Calculated properties

IrCl4F6 (P21/c) | r²SCAN+rVV10 | plasma frequency ωp 0.24 eV | root-mean-square Fermi velocity 0.55 ×10⁵ m/s | interconnect figure of merit ρλ 525 ×10⁻¹⁶ Ω m² | minimum plasma frequency 0.21 eV | ħω_p (max) 0.28 eV | product of resistivity and electron mean free path along the most favourable axis 381 ×10⁻¹⁶ Ω m²
tetragonal RuSb2O6 (P42/mnm) | r²SCAN | plasma frequency ωp 1.48 eV | root-mean-square Fermi velocity 1.67 ×10⁵ m/s | interconnect figure of merit ρλ 63.4 ×10⁻¹⁶ Ω m² | minimum plasma frequency 1.37 eV | ħω_p (max) 1.54 eV | product of resistivity and electron mean free path along the most favourable axis 57.1 ×10⁻¹⁶ Ω m²
SrPd3Zn9 (C2/m) | r²SCAN | plasma frequency ωp 4.92 eV | root-mean-square Fermi velocity 6.34 ×10⁵ m/s | interconnect figure of merit ρλ 14.3 ×10⁻¹⁶ Ω m² | minimum plasma frequency 4.36 eV | ħω_p (max) 5.49 eV | product of resistivity and electron mean free path along the most favourable axis 11.9 ×10⁻¹⁶ Ω m²
monoclinic La2Ni4CuB4 (C2/m) | r²SCAN | plasma frequency ωp 2.30 eV | root-mean-square Fermi velocity 2.36 ×10⁵ m/s | interconnect figure of merit ρλ 24.5 ×10⁻¹⁶ Ω m² | minimum plasma frequency 1.97 eV | ħω_p (max) 2.46 eV | product of resistivity and electron mean free path along the most favourable axis 21.3 ×10⁻¹⁶ Ω m²
Y2InAl2 (P4/mbm) | r²SCAN | plasma frequency ωp 3.17 eV | root-mean-square Fermi velocity 4.10 ×10⁵ m/s | interconnect figure of merit ρλ 21.4 ×10⁻¹⁶ Ω m² | minimum plasma frequency 2.91 eV | ħω_p (max) 3.30 eV | product of resistivity and electron mean free path along the most favourable axis 20.6 ×10⁻¹⁶ Ω m²
orthorhombic Ba5PdAu2N (Cmc21) | r²SCAN | plasma frequency ωp 1.77 eV | root-mean-square Fermi velocity 2.62 ×10⁵ m/s | interconnect figure of merit ρλ 44.5 ×10⁻¹⁶ Ω m² | minimum plasma frequency 1.08 eV | ħω_p (max) 2.08 eV | product of resistivity and electron mean free path along the most favourable axis 32.6 ×10⁻¹⁶ Ω m²
hexagonal Ti4ZnGaC2 (P-6m2) | r²SCAN | plasma frequency ωp 4.04 eV | root-mean-square Fermi velocity 4.47 ×10⁵ m/s | interconnect figure of merit ρλ 14.2 ×10⁻¹⁶ Ω m² | minimum plasma frequency 1.69 eV | ħω_p (max) 4.80 eV | product of resistivity and electron mean free path along the most favourable axis 10.3 ×10⁻¹⁶ Ω m²
Ti2CoPt2CuZn2 (P-4m2) | r²SCAN | plasma frequency ωp 3.58 eV | root-mean-square Fermi velocity 3.77 ×10⁵ m/s | interconnect figure of merit ρλ 15.0 ×10⁻¹⁶ Ω m² | minimum plasma frequency 3.57 eV | ħω_p (max) 3.59 eV | product of resistivity and electron mean free path along the most favourable axis 14.8 ×10⁻¹⁶ Ω m²
LaPdGe2 (Immm) | r²SCAN | plasma frequency ωp 3.39 eV | root-mean-square Fermi velocity 5.01 ×10⁵ m/s | interconnect figure of merit ρλ 23.0 ×10⁻¹⁶ Ω m² | minimum plasma frequency 2.42 eV | ħω_p (max) 3.93 eV | product of resistivity and electron mean free path along the most favourable axis 17.7 ×10⁻¹⁶ Ω m²
orthorhombic YSc2P3 (Immm) | r²SCAN | plasma frequency ωp 2.34 eV | root-mean-square Fermi velocity 6.71 ×10⁵ m/s | interconnect figure of merit ρλ 61.5 ×10⁻¹⁶ Ω m² | minimum plasma frequency 2.32 eV | ħω_p (max) 2.36 eV | product of resistivity and electron mean free path along the most favourable axis 60.4 ×10⁻¹⁶ Ω m²
tetragonal NbPt5Zn4 (P4/mmm) | r²SCAN | plasma frequency ωp 5.93 eV | root-mean-square Fermi velocity 8.27 ×10⁵ m/s | interconnect figure of merit ρλ 12.2 ×10⁻¹⁶ Ω m² | minimum plasma frequency 5.80 eV | ħω_p (max) 6.18 eV | product of resistivity and electron mean free path along the most favourable axis 11.2 ×10⁻¹⁶ Ω m²
trigonal InRhSbO6 (P-31c) | r²SCAN | plasma frequency ωp 1.16 eV | root-mean-square Fermi velocity 1.38 ×10⁵ m/s | interconnect figure of merit ρλ 54.2 ×10⁻¹⁶ Ω m² | minimum plasma frequency 0.88 eV | ħω_p (max) 1.28 eV | product of resistivity and electron mean free path along the most favourable axis 48.5 ×10⁻¹⁶ Ω m²
trigonal La7Y2 (P-31m) | r²SCAN | plasma frequency ωp 2.58 eV | root-mean-square Fermi velocity 2.93 ×10⁵ m/s | interconnect figure of merit ρλ 24.1 ×10⁻¹⁶ Ω m² | minimum plasma frequency 2.56 eV | ħω_p (max) 2.59 eV | product of resistivity and electron mean free path along the most favourable axis 24.0 ×10⁻¹⁶ Ω m²
orthorhombic PdSnSe2 (Pmn21) | r²SCAN | plasma frequency ωp 2.37 eV | root-mean-square Fermi velocity 4.48 ×10⁵ m/s | interconnect figure of merit ρλ 40.6 ×10⁻¹⁶ Ω m² | minimum plasma frequency 1.28 eV | ħω_p (max) 3.29 eV | product of resistivity and electron mean free path along the most favourable axis 22.5 ×10⁻¹⁶ Ω m²
monoclinic Ag6Zn5Sn (P2/m) | r²SCAN | plasma frequency ωp 7.00 eV | root-mean-square Fermi velocity 11.0 ×10⁵ m/s | interconnect figure of merit ρλ 11.7 ×10⁻¹⁶ Ω m² | minimum plasma frequency 6.88 eV | ħω_p (max) 7.12 eV | product of resistivity and electron mean free path along the most favourable axis 11.4 ×10⁻¹⁶ Ω m²
cubic TaNi4Au (F-43m) | r²SCAN | plasma frequency ωp 2.86 eV | root-mean-square Fermi velocity 2.46 ×10⁵ m/s | interconnect figure of merit ρλ 15.9 ×10⁻¹⁶ Ω m²